[PBEsol+DMFT] Ti3Ta2AlC2 [P3m1, trigonal], constrained to the Zr3Ta2AlC2 lattice: electronic specific heat coefficient = 25.568 mJ/(mol K²)
[PBEsol+DMFT] ScZrRuPt [F-43m, cubic], biaxial ε_∥ = +1%, (001) plane: electronic specific heat coefficient = 6.788 mJ/(mol K²)
[PBEsol+DMFT] TiNb4AlC2 [P-6m2]: electronic specific heat coefficient = 17.840 mJ/(mol K²)
[PBEsol+DMFT] VCo2Ge [Fm-3m]: electronic specific heat coefficient = 39.452 mJ/(mol K²)
[PBEsol+DMFT] VW3Se8 [Pmm2, orthorhombic], biaxial ε_∥ = -1%, (010) plane: electronic specific heat coefficient = 8.30 mJ/(mol K²)
[PBEsol+DMFT] TaV3P2 [I4mm, tetragonal]: electronic specific heat coefficient = 14.142 mJ/(mol K²)
[PBEsol+DMFT] Co6Ga5Al [Cmmm, orthorhombic]: electronic specific heat coefficient = 21.24 mJ/(mol K²)
[PBEsol+DMFT] Cr3Si-type Mo3Sn, biaxial ε_∥ = -0.8%, (110) plane: electronic specific heat coefficient = 6.432 mJ/(mol K²)